Computed values

At the RPBE level, Al4BaSe7 (Pc) shows a unit cell volume (24 atoms) of 698.4 Å³. According to r2SCAN+rVV10, NbSbS2 (R-3m) has a volume of the unit cell (hexagonal axes) of 538.3 Å³, a number of atoms in the cell of 24 and a volume per atom of 22.43 Å³.